Calculated properties

Task: estimate the r²SCAN result for LiMgInF₆ (lithium magnesium indium fluoride) [P4₂nm].
Answer: energy above the hull (EAH) 11 meV atom⁻¹, E_coh 4.46 eV per atom and ρ 4.10 g/cc